DFT results

At the r2SCAN meta-GGA level, hexagonal Ca₂PdSi₃ (P6/mmm) shows a resistivity times mean free path along worst axis of 39.4 ×10⁻¹⁶ Ω m².